| compound | symmetry | theory | theoretical band gap [eV] |
|---|---|---|---|
| RbAgBiBr6 | C2 | r²SCAN+rVV10 | 0.5 |
| MgPbCs2Br6 | #225 | r²SCAN+rVV10 | 3.5 |
| YCr(PO4)2 | P-3m1 | hybrid DFT (HSE06) | 5.2 |
| VCN2F | #63 | hybrid DFT (HSE06) | 2.8 |